Computed values

Compound	Symmetry	Method	Result
La<sub>6</sub>SbSe<sub>5</sub>	C2/m	r²SCAN+rVV10	elastic modulus c<sub>44</sub> 59.8 GPa; elastic modulus c<sub>55</sub> 59.4 GPa; elastic modulus c<sub>66</sub> 39.5 GPa; elastic modulus c<sub>15</sub> -28.1 GPa; elastic modulus c<sub>25</sub> 28.1 GPa; elastic modulus c<sub>35</sub> -0.1 GPa
Ba<sub>2</sub>Sr<sub>2</sub>As<sub>2</sub>O	I4/mmm	r²SCAN+rVV10	elastic modulus c<sub>11</sub> 104 GPa; elastic modulus c<sub>12</sub> 25.2 GPa; elastic modulus c<sub>13</sub> 23.1 GPa; elastic modulus c<sub>33</sub> 90.4 GPa; elastic modulus c<sub>44</sub> 23.4 GPa; elastic modulus c<sub>66</sub> 38.5 GPa